First-principles data

| Formula | Space group | Theory | Remark | Result |
|---|---|---|---|---|
| VTeF | R-3m, No. 166 | r2SCAN+rVV10 | - | largest atomic moment 2.26 μB; magnetisation 0.00 T; size of the spin polarisation at Fermi level 0.00 %; lead of parallel spins over the best other order -39 meV per magnetic atom |
| Ti3O4 | C2/m, No. 12 | r2SCAN+U | - | largest atomic moment 0.92 μB; magnetisation 0.00 T; lead of parallel spins over the best other order -104 meV per magnetic atom |
| Sc2HfN3 | P63/mmc | r2SCAN | - | largest atomic moment 0.13 μB; magnetisation 0.08 T; size of the spin polarisation at Fermi level 3 % |
| CuGa3O6 | R3 | r2SCAN | the magnetic order is undecided | largest atomic moment 1.03 μB; magnetisation 0.24 T; lead of parallel spins over the best other order 1 meV per magnetic atom |
| Sc5Se4 | R-3m | PBEsol | the magnetic order is undecided | largest atomic moment 0.18 μB; magnetisation 0.05 T; size of the spin polarisation at Fermi level 21 %; lead of parallel spins over the best other order 1 meV per magnetic atom |
| orthorhombic perovskite VCaO3 | - | r2SCAN | - | largest atomic moment 0.81 μB; magnetisation 0.22 T; size of the spin polarisation at Fermi level 100 %; lead of parallel spins over the best other order 11 meV per magnetic atom |
| TcTiO4 | P1, No. 1 | r2SCAN+U | - | largest atomic moment 1.61 μB; magnetisation 0.00 T; lead of parallel spins over the best other order -105 meV per magnetic atom |
| Ti5As2 | Pnma, No. 62 | r2SCAN+rVV10 | the magnetic order is undecided | largest atomic moment 0.35 μB; magnetisation 0.10 T; size of the spin polarisation at Fermi level 16 % |
| TiGa5O4 | P63/mmc, No. 194 | r2SCAN | the magnetic order is undecided | largest atomic moment 0.58 μB; magnetisation 0.00 T; size of the spin polarisation at Fermi level 0.00 %; lead of parallel spins over the best other order -1 meV per magnetic atom |
| V12HgSr3O32 | C2/m, No. 12 | r2SCAN+U | the magnetic order is undecided | largest atomic moment 0.77 μB; magnetisation 0.04 T; lead of parallel spins over the best other order 0.0 meV per magnetic atom |
| Sn2Cr2S5 | Pc, No. 7 | r2SCAN+rVV10 | the magnetic order is undecided | largest atomic moment 2.80 μB; magnetisation 0.38 T; lead of parallel spins over the best other order 0.0 meV per magnetic atom |
| BiGa2Ca5 | I4/mcm, No. 140 | r2SCAN | - | largest atomic moment 0.10 μB; magnetisation 0.05 T; size of the spin polarisation at Fermi level 56 % |